r2SCAN+rVV10 gives I4̄2d CuAlSe₂(110) with a Fm3̄m CeO₂(110) overlayer a work of separation per unit area of 1.76 J/m^2, a shortest interatomic distance across the interface of 1.75 Å and an interfacial dipole shift of -1.90 eV.
r2SCAN+rVV10 gives Fd3̄m PrMg₂(111) with a Fm3̄m AcH₂(111) overlayer a work of separation per unit area of 1.12 J/m^2, a shortest interatomic distance across the interface of 2.18 Å and a ΔΦ (AcH₂ relative to PrMg₂) of -0.84 eV.
r2SCAN+rVV10 predicts that Cmcm Ca₃VN₃(010) with a Fd3̄m Si(111) overlayer has a work of separation per unit area of 1.87 J/m^2, a shortest interatomic distance across the interface of 1.80 Å and an interfacial dipole shift of 3.02 eV.
r2SCAN+rVV10 predicts that Pm-3m Sr3BiN(110) on F-43m ZrCoBi(110) has a work of separation per unit area of 1.15 J/m^2, a shortest interatomic distance across the interface of 1.97 Å and an interfacial dipole shift of -2.39 eV.
r2SCAN+rVV10 predicts that P2₁/c La₂SiO₅(100) with a Pm3̄m CoGa(110) overlayer (remark: this method failed a lab check: work of separation) has a work of separation per unit area of 0.81 J/m^2.
r2SCAN+rVV10 predicts that Pnma GdScO₃(100) with a Fm3̄m NaCl(110) overlayer has a work of separation per unit area of 0.939 J/m^2, a shortest interatomic distance across the interface of 2.17 Å and an interfacial dipole shift of -1.16 eV.
r2SCAN+rVV10 predicts that R-3m PtCoO2(01-12) on C2/m Ni3Sn4(001) has a work of separation per unit area of 2.00 J/m^2, a shortest interatomic distance across the interface of 2.25 Å and a ΔΦ (PtCoO₂ relative to Ni₃Sn₄) of 0.76 eV.
r2SCAN+rVV10 gives Pm-3m HfRu(111) on P63/mmc BaAgP(0001) (remark: this method failed a lab check: work of separation) a work of separation per unit area of 2.15 J/m^2.